crystal  space group  system  method  remark  result
Ba2SiP2  P21/c  -  HSE06 + SOC  -  ratio of electrical conductivity to relaxation time along the highest-conductivity axis at 600 K without doping 0.0026 ×10¹⁸ per Ω m s; ratio of electrical conductivity to relaxation time along the highest-conductivity axis at 900 K without doping 0.070 ×10¹⁸ per Ω m s; electrical conductivity divided by relaxation time (undoped, second-best conducting axis, 600 K) 0.0016 ×10¹⁸ per Ω m s; electrical conductivity divided by relaxation time (undoped, second-best conducting axis, 900 K) 0.038 ×10¹⁸ per Ω m s; undoped electrical conductivity normalised by relaxation time τ (third principal axis, 600 K) 0.0015 ×10¹⁸ per Ω m s; undoped electrical conductivity normalised by relaxation time τ (third principal axis, 900 K) 0.037 ×10¹⁸ per Ω m s
cesium neptunium sulfide (Cs3NpS4)  Cmmm  -  HSE06  -  theoretical band-gap energy 1.4 eV
RhY4Se2S  P2/m  -  r2SCAN  -  EFG V_zz (Rh) -8.80 ×10²¹ V/m²; η_Q(Rh) 0.24; EFG V_zz (S) -1.27 ×10²¹ V/m²; η_Q(S) 0.50; magnitude of C_Q(S) 2.14 MHz; highest-frequency S NQR line 1.11 MHz
yttrium zirconium sulfide (Y2ZrS5)  Cmcm  -  r2SCAN+rVV10  -  E_form -2.1 eV atom⁻¹
2H-SnS2  P-3m1  interstitial Sn  DD-RSH-CAM  further charges may be stable  E(2+/4+) - E_VBM 1.27 eV; E_CBM - E(2+/4+) 1.42 eV; E(0/2+) - E_VBM 2.23 eV; E_CBM - E(0/2+) 0.47 eV
half-Heusler BiPdLa  -  -  r2SCAN + SOC  -  SO split-off energy 0.87 eV; spin-splitting energy ΔE (VB) 0.00 meV; CB spin splitting 34 meV
HfMnSb2O8(1 3 0)  Cmmm  terminated by half a layer of Sb, with 2 O beneath  r2SCAN+U  -  theoretical surface bandgap E_g 0.88 eV
calcium aluminum silicide (Ca3Al2Si2)  Immm  -  r2SCAN + SOC  The undoped crystal's own electrons and holes change the coefficient by 10 μV/K or more up to 10²¹ per cm³ at 300 K, up to 10²¹ at 600 K and up to 10²¹ at 900 K, and the second set's often at heavier doping and lower temperature too. Those values, of which some even have their sign reversed, hang on the overlap, and on giving electrons and holes the same relaxation time. r2SCAN can close a real gap. HSE06 gives these bands no gap  intrinsic c-axis conductivity normalised by the relaxation time τ at 300 K 18 ×10¹⁸ per Ω m s; intrinsic c-axis conductivity normalised by the relaxation time τ at 600 K 18 ×10¹⁸ per Ω m s; intrinsic c-axis conductivity normalised by the relaxation time τ at 900 K 18 ×10¹⁸ per Ω m s
lithium thallium oxide (LiTlO2)  P3m1  -  PET-OMAD-S (machine-learned potential)  -  G_Hill 28.55 GPa; E_VRH 77.37 GPa; elastic modulus C11 156.9 GPa; elastic modulus C12 81.98 GPa; elastic modulus C13 49.85 GPa; elastic modulus C33 132.7 GPa
yttrium nickel palladium phosphide (Y2Ni3PdP4)  P-4m2  -  r2SCAN  -  shortest Ni–P distance 2.25 Å; shortest Pd–P distance 2.40 Å; shortest Y–P distance 2.98 Å
intermetallic CoNiAgAl3  I4/mmm  I4/mmm ordering, 80% unlike pairs  PBEsol+DMFT  -  largest screened d-shell local moment in the paramagnetic phase 0.282 μB; largest equal-time local magnetic moment of any d shell 1.327 μB; m*/m_band 1.369
bismuth indium tin selenide (Bi3InSn2Se8)  C2/m  at 300 kelvin  r2SCAN+rVV10  -  lattice thermal conductivity (k_L) 1.0 W/mK; isotopically pure lattice thermal conductivity 1.0 W/mK; lattice thermal conductivity including grain-boundary scattering (100 nm grains) 0.82 W/mK; lattice thermal diffusivity 0.70 mm²/s; C_V per unit volume 1.43 MJ/(m³ K); anharmonic linewidth/frequency (heat-capacity-weighted, %) 4.3
Ti3CO2  Fddd  -  r2SCAN  metallic, and in good metals electrons carry most of the heat  Pugh ratio (K/G) 1.73; P-wave velocity V_P 8.82 km/s; shear sound velocity 5.04 km/s; mean sound velocity v_m 5.60 km/s; T_Debye 776 K; theoretical minimum κ_L 2.3 W/mK
titanium chromium nitride (Ti2CrN)  P-3m1  keeping the Hf2CrN lattice  r2SCAN  -  D(E) averaged from about 0.4 eV below to about 0.4 eV above E_F 0.881 states/eV per atom; frequency of the highest optical mode at Γ in the computed cell 481.1 1/cm; maximum site-projected spin moment 3.879 μB
NdOCl  P4/nmm  (001) surface, slab: large  the study of adsorption in HSE06+D4 (starting from r2SCAN+rVV10's structures)  -  adsorption energy E_ads of H2O calculated using HSE06 with the D4 dispersion correction -0.79 eV
cesium ozonide  P21/c  -  r2SCAN  -  modulus of rigidity (G) 7.0 GPa; Young's modulus E 18.4 GPa; Poisson ratio (ν) 0.31; mass per unit volume 3.67 g/cm3; K 15.1 GPa; universal anisotropy factor A_U 0.54